Computed values

When rock-salt lithium bromide is calculated with PET-OMAD-S (machine-learned potential), the unit cell volume (8 atoms) is 158.4 Å³.

When indium (In) (R-3m) is calculated with PBEsol, the unit cell volume (hexagonal axes, 3 atoms) is 78.05 Å³.